Calculated properties

PbGa2O5 (space group No. 63), wavelength: 355, thickness: 2000, diameter: 80, bias: 5, gap: HSE06, bands: semilocal, permittivity: 15 / a photodiode's simulation (drift-diffusion from r²SCAN and HSE06, with an input set by hand) (remark: with an input set by hand) / photodetector bandwidth 6.19 GHz / quantum efficiency at a wavelength of 355 nm 100 % / efficiency-bandwidth product 6.19 GHz / saturation photocurrent density 592.8 A/cm²
AgCu2PS4 (space group No. 31) / a photodiode's simulation (drift-diffusion, with HSE06's gap and AMSET on r²SCAN's bands) / photodetector bandwidth 10.32 GHz / efficiency-bandwidth product 10.32 GHz / saturation photocurrent density 494.0 A/cm² / quantum efficiency at a wavelength of 193 nm 100 %